Simulation summary

Task: estimate the EAM (force field) result for rhombohedral NiAgAl2 (#160).
Answer: volume of the unit cell (hexagonal axes, 12 atoms) 186.1 Å³

Task: estimate the DFT-PBEsol result for orthorhombic ReCr5 (#65).
Answer: unit cell volume (12 atoms) 141.6 Å³